Computed values

| formula | space group | case | theory | adsorption energy of S by BEEF-vdW [eV] |
|---|---|---|---|---|
| Si6TcTi2 | C222 | (001) face, slab: large | BEEF-vdW, on RPBE's structures | -1.93 |